Simulation summary

crystal & symmetry & system & method & remark & coefficient of the T-linear term in the electronic heat capacity [mJ/(mol K²)] \\
\hline
V$_{3}$W$_{5}$ & Im-3m, #229 & - & PBEsol+DMFT & - & 10.480 \\
Zr$_{2}$MoAu & Fm-3m, #225 & - & PBEsol+DMFT & - & 8.780 \\
ScCoFeGe$_{2}$(100) surface & I-4m2, #119 & 3.9 Å film & PBEsol+DMFT & - & 46.590 \\
Sr$_{2}$NiAuP$_{2}$ & P-6m2, #187 & - & PBEsol+DMFT & - & 5.460 \\
CsCl-type ZrCo & - & - & PBEsol+DMFT & not the ground state & 9.706 \\
tetragonal perovskite SrNbO$_{3}$(100) surface & I4/mcm, #140 & 8.5 Å film & PBEsol+DMFT & - & 10.360 \\
V$_{2}$CuS$_{4}$ & Imm2, #44 & - & PBEsol+DMFT & - & 18.543 \\
Mg$_{5}$NiIn & P4/mmm, #123 & -1.5% biaxial strain in the (001) plane & PBEsol+DMFT & - & 6.398 \\
YTi$_{2}$ & R-3m, #166 & on the lattice of YSc2 & PBEsol+DMFT & - & 17.004 \\
Hf$_{3}$TiCN$_{3}$ & P4/mmm, #123 & - & PBEsol+DMFT & - & 6.256 \\
NbCrP & P-62m & - & PBEsol+DMFT & - & 12.810 \\
Pd$_{3}$Se$_{2}$ & R32, #155 & - & PBEsol+DMFT & - & 5.110 \\
WPtRhCo & Pma2, #28 & 2 + 2 superlattice & PBEsol+DMFT & - & 11.192 \\
TiBrI$_{2}$ & Ama2, #40 & +3% uniaxial strain along [010], other dimensions held & PBEsol+DMFT & - & 60.08 \\
VTe$_{2}$ & P6$_{3}$mc, #186 & +1.5% biaxial strain in the (0001) plane & PBEsol+DMFT & - & 16.497 \\
LaPd$_{2}$Au$_{2}$Ag & Imm2, #44 & - & PBEsol+DMFT & - & 3.018 \\